DFT results

At the r2SCAN meta-GGA level, AgGe2Pd8 [Immm] shows a heat of formation of -0.3 eV atom⁻¹.
According to r2SCAN meta-GGA, Ba2O11V3Y [P21/c] has a formation energy relative to the convex hull of 8 meV/atom, a cohesive energy per atom of 6.27 eV atom⁻¹ and a density of 4.48 g cm⁻³.
At the r2SCAN meta-GGA level, AgYZn3 [Cmcm] shows an ε′(633 nm) of -12 and an imaginary part of the dielectric function at 633 nm of 9.0.
According to HSE06+SOC, n-type carriers in Ba2SnTe3 [C2/c] has a Seebeck coefficient at 600 K and a carrier concentration of 1e+18 cm⁻³ of -620 uV/K, a Seebeck coefficient at 600 K and a carrier concentration of 1e+19 cm⁻³ of -423 uV/K, a Seebeck coefficient at 600 K and a carrier concentration of 1e+20 cm⁻³ of -232 uV/K and a Seebeck coefficient at 600 K and a carrier concentration of 1e+21 cm⁻³ of -83 uV/K.
According to r2SCAN meta-GGA, LiNa5O2Se [P4/mmm] has a formation energy relative to the convex hull of 46 meV/atom, a cohesive energy per atom of 3.07 eV atom⁻¹ and a density of 2.26 g cm⁻³.
According to r2SCAN meta-GGA, the (111) surface of Heusler Cu2ZrAl [Fm-3m] (ending in Cu over Al and, on the other side, ending in Zr over Cu) has a surface energy averaged over both terminations of 1.90 J m⁻² and a tensile surface stress averaged over both faces and all in-plane directions of 3.0 N/m.
At the r2SCAN meta-GGA level, Ca7F3KO12Si3 [P31c] shows a Pugh ratio (K/G) of 1.73, a vl of 7.11 km s⁻¹, a transverse wave speed cT of 4.06 km s⁻¹, a Debye sound velocity vD of 4.51 km s⁻¹, a Debye temperature TD of 574 K and a minimum lattice thermal conductivity of 1.5 W m-1 K-1.
According to r²SCAN+U, F12K2NaV3 [R-3] has a spontaneous magnetization of 0.25 T.
At the HSE06 hybrid DFT level, NaCo(SO4)F·2H2O [P21/m] shows a computed minimum direct energy gap of 5.10 eV.
According to r2SCAN meta-GGA, the (10-10) surface of Co2Ni7 [P-31m] (ending in half a plane of Ni over CoNi2) has a surface formation energy of 2.6 J m⁻².
According to HSE06 hybrid DFT, C_N–V_B in h-boron nitride (remark: C_N–v_B can rearrange into a lower defect) has a net magnetic moment of the defect with charge -1 of 1 μ_B and a net magnetic moment of the defect with charge -2 of 0 μ_B.
At the r2SCAN meta-GGA level, pyrochlore indium germanate shows a modulus of rigidity of 98 GPa and an E-modulus of 257 GPa.